Computed values

## Sr2CuCl6 in P21/c
r²SCAN+U+rVV10 results
magnetic moment: 1.00 μB per formula unit

## GeMnRu2 in Fm-3m, cubic
revPBE results
remark: in its own antiferromagnetic order
magnetic moment per formula unit: 0.00 μB

## BaSrFeBiO6 in F-43m
LDA results
remark: not the ground state
total magnetic moment: 2.95 μB per formula unit

## Ti16NiPt16Ge16 in I-43m
r²SCAN results
net magnetic moment: 0.00 μB per formula unit